Calculated properties

DFT-PBEsol gives wurtzite BP an elastic stiffness constant C$_{13}$ of 28.19 GPa, an elastic stiffness constant C$_{33}$ of 464.6 GPa, an elastic stiffness constant C$_{44}$ of 133.7 GPa, a Poisson's ratio (Voigt–Reuss–Hill average) of 0.135, a hardness (Vickers, empirical estimate) of 24.72 GPa and a longitudinal wave velocity of the polycrystalline aggregate of 11.37 km s⁻¹. In experiments on BP (F-43m), the Poisson's ratio is 0.19. In experiments on BP (cubic, F-43m), the Knoop hardness is 3200 kgf/mm² (298 K). DFT-PBEsol gives InAuPdGe [P3m1] an elastic stiffness constant C$_{13}$ of 111.5 GPa, an elastic stiffness constant C$_{33}$ of 122.1 GPa, an elastic stiffness constant C$_{44}$ of 50.40 GPa, a direction-averaged Drude plasma frequency of 6.699 eV, an intraband plasma frequency ω$_p$ (E ∥ ab) of 7.220 eV and a c-axis Drude plasma frequency of 5.511 eV. DFT (LDA) gives Ir$_2$CuAl [No. 123] an elastic stiffness constant C$_{13}$ of 223.1 GPa, an elastic stiffness constant C$_{33}$ of 374.2 GPa, an elastic stiffness constant C$_{44}$ of 160.9 GPa, a Poisson's ratio (Voigt–Reuss–Hill average) of 0.320, a longitudinal wave velocity of the polycrystalline aggregate of 5.234 km s⁻¹ and a transverse acoustic velocity v$_T$ in polycrystalline form of 2.691 km s⁻¹. DFT-r2SCAN predicts that TaNbC$_2$ [No. 187] has an elastic stiffness constant C$_{13}$ of 135.3 GPa, an elastic stiffness constant C$_{33}$ of 746.5 GPa, an elastic stiffness constant C$_{44}$ of 53.68 GPa, a direction-averaged Drude plasma frequency of 5.292 eV, an intraband plasma frequency ω$_p$ (E ∥ ab) of 5.726 eV and a c-axis Drude plasma frequency of 4.295 eV. vdW-DF2 gives K$_2$CdCl$_4$ [No. 139] an elastic stiffness constant C$_{13}$ of 14.72 GPa, an elastic stiffness constant C$_{33}$ of 41.39 GPa, an elastic stiffness constant C$_{44}$ of 4.07 GPa, a Poisson's ratio (Voigt–Reuss–Hill average) of 0.353, a longitudinal wave velocity of the polycrystalline aggregate of 3.604 km s⁻¹ and a transverse acoustic velocity v$_T$ in polycrystalline form of 1.719 km s⁻¹. DFT-PBEsol gives TiSiC$_2$ [No. 160] an elastic stiffness constant C$_{13}$ of 101.7 GPa, an elastic stiffness constant C$_{33}$ of 373.9 GPa, an elastic stiffness constant C$_{44}$ of 23.61 GPa and a Poisson's ratio (Voigt–Reuss–Hill average) of 0.348. DFT-PBEsol predicts that WTaCSi [P3m1] has an elastic stiffness constant C$_{13}$ of 186.7 GPa, an elastic stiffness constant C$_{33}$ of 489.8 GPa, an elastic stiffness constant C$_{44}$ of 187.1 GPa, a direction-averaged Drude plasma frequency of 4.076 eV, an intraband plasma frequency ω$_p$ (E ∥ ab) of 3.970 eV and a c-axis Drude plasma frequency of 4.278 eV. DFT-PBEsol gives RuRhAl2 [P4/mmm] an elastic stiffness constant C$_{13}$ of 141.8 GPa, an elastic stiffness constant C$_{33}$ of 364.2 GPa, an elastic stiffness constant C$_{44}$ of 128.1 GPa, a direction-averaged Drude plasma frequency of 5.985 eV, an intraband plasma frequency ω$_p$ (E ∥ ab) of 6.106 eV and a c-axis Drude plasma frequency of 5.736 eV. DFT-r2SCAN gives Al$_2$PAs [No. 166] an elastic stiffness constant C$_{13}$ of 64.41 GPa, an elastic stiffness constant C$_{33}$ of 162.5 GPa, an elastic stiffness constant C$_{44}$ of 56.66 GPa, a Poisson's ratio (Voigt–Reuss–Hill average) of 0.270, a longitudinal wave velocity of the polycrystalline aggregate of 6.631 km s⁻¹ and a transverse acoustic velocity v$_T$ in polycrystalline form of 3.720 km s⁻¹. r2SCAN+SOC gives RuPdSi$_2$ [No. 123] an elastic stiffness constant C$_{13}$ of 185.5 GPa, an elastic stiffness constant C$_{33}$ of 225.2 GPa, an elastic stiffness constant C$_{44}$ of 50.15 GPa, a Poisson's ratio (Voigt–Reuss–Hill average) of 0.385, a longitudinal wave velocity of the polycrystalline aggregate of 5.803 km s⁻¹ and a transverse acoustic velocity v$_T$ in polycrystalline form of 2.511 km s⁻¹. DFT-PBEsol gives HfZrCO [No. 156] an elastic stiffness constant C$_{13}$ of 114.9 GPa, an elastic stiffness constant C$_{33}$ of 394.8 GPa, an elastic stiffness constant C$_{44}$ of 98.18 GPa, a direction-averaged Drude plasma frequency of 3.210 eV, an intraband plasma frequency ω$_p$ (E ∥ ab) of 2.715 eV and a c-axis Drude plasma frequency of 4.021 eV. DFT-PBEsol gives AlB2-type VB$_2$ [No. 191] (at 5 GPa) an elastic stiffness constant C$_{13}$ of 149.2 GPa, an elastic stiffness constant C$_{33}$ of 540.1 GPa, an elastic stiffness constant C$_{44}$ of 257.5 GPa, a Poisson's ratio (Voigt–Reuss–Hill average) of 0.172, a longitudinal wave velocity of the polycrystalline aggregate of 11.27 km s⁻¹ and a transverse acoustic velocity v$_T$ in polycrystalline form of 7.090 km s⁻¹. DFT-PBEsol predicts that Ga$_2$InP$_3$ [No. 156] has an elastic stiffness constant C$_{13}$ of 39.86 GPa, an elastic stiffness constant C$_{33}$ of 158.4 GPa, an elastic stiffness constant C$_{44}$ of 38.38 GPa, a Poisson's ratio (Voigt–Reuss–Hill average) of 0.261, a hardness (Vickers, empirical estimate) of 6.586 GPa and a longitudinal wave velocity of the polycrystalline aggregate of 5.535 km s⁻¹. DFT (LDA) gives InBN$_2$ [No. 115] an elastic stiffness constant C$_{13}$ of 166.4 GPa, an elastic stiffness constant C$_{33}$ of 455.2 GPa, an elastic stiffness constant C$_{44}$ of 127.4 GPa, a Poisson's ratio (Voigt–Reuss–Hill average) of 0.279, a longitudinal wave velocity of the polycrystalline aggregate of 7.727 km s⁻¹ and a transverse acoustic velocity v$_T$ in polycrystalline form of 4.277 km s⁻¹. DFT-PBEsol gives Ga$_3$AlP$_4$ [No. 160] an elastic stiffness constant C$_{13}$ of 41.90 GPa, an elastic stiffness constant C$_{33}$ of 173.4 GPa, an elastic stiffness constant C$_{44}$ of 45.35 GPa, a Poisson's ratio (Voigt–Reuss–Hill average) of 0.250, a hardness (Vickers, empirical estimate) of 7.746 GPa and a longitudinal wave velocity of the polycrystalline aggregate of 6.449 km s⁻¹. DFT-PBEsol predicts that TaW$_2$ [No. 139] has an elastic stiffness constant C$_{13}$ of 192.2 GPa, an elastic stiffness constant C$_{33}$ of 456.5 GPa, an elastic stiffness constant C$_{44}$ of 122.9 GPa, a Poisson's ratio (Voigt–Reuss–Hill average) of 0.303, a longitudinal wave velocity of the polycrystalline aggregate of 4.949 km s⁻¹ and a transverse acoustic velocity v$_T$ in polycrystalline form of 2.631 km s⁻¹.